Simulation summary

tetragonal Mo2CrGe (P42/mmc) by r2SCAN meta-GGA => calculated band gap 0.0 eV
NiPSe3 (C2/m), +3.6% biaxial strain in the (001) plane by rVV10 (remark: not the ground state) => wavenumber of the lowest-lying optical phonon at the Brillouin zone centre (negative if imaginary) 64.88 1/cm
Y2OS2 (P21/c), interstitial O, in the growth that favours it most by r2SCAN with HSE06 band edges => charge-state +2 formation energy (EF at the VB maximum) 0.94 eV, charge-state +1 formation energy (EF at the VB maximum) 1.49 eV, charge-state 0 formation energy (EF at the VB maximum) 1.81 eV, charge-state -1 formation energy (EF at the VB maximum) 4.22 eV, charge-state -2 formation energy (EF at the VB maximum) 5.41 eV
CdCON2H4Cl2 (P-1) by r2SCAN+rVV10 => hole effective mass at 15° from the c axis 8.0 mₑ, hole band mass in a direction inclined at 30° to [100] 20 mₑ, effective hole mass 20° away from the [1−10] direction 31 mₑ